formula; symmetry; system; method; result
SnZrSSe3; No. 156; -1% biaxial strain parallel to (0001); HSE06@PBE; calculated smallest direct gap 1.685 eV
PtGeS; No. 29; -; DFT-r2SCAN; "electronic permittivity 15.82; lowest optical vibration at Γ 110 cm⁻¹; highest vibration at Γ, with the longitudinal shift 364 cm⁻¹"